Calculated properties

Formula & Symmetry & Method & Energy separation ΔE to the next valence band [eV] \\
\hline
rhombohedral LiBiSeS & R3m & r²SCAN & 0.76 \\